DFT results

Calculations on As2Te2Se (R-3m) with Boltzmann equation in r²SCAN+rVV10 (remark: relaxed again to a volume 8% larger than its try's) yield a mean phonon Γ/ω (r2SCAN+vdW, 300 K) of 11.8 %.